formula; symmetry; method; remark; result
amorphous Ge31Si22Te30Se17; -; r2SCAN+rVV10; a learned potential made the glass; "vibrational entropy at 300 K 4.56 k_B per atom; ZPE 32.1 meV atom⁻¹"
ErCrTeO6; P-31c; r2SCAN+U; -; "S_vib at 50 K 9.0 J/(mol K); S_vib at 100 K 36.0 J/(mol K); S_vib at 200 K 97.2 J/(mol K); S_vib at 298 K 154.8 J/(mol K); S_vib at 600 K 285.3 J/(mol K); S_vib at 1000 K 393.3 J/(mol K)"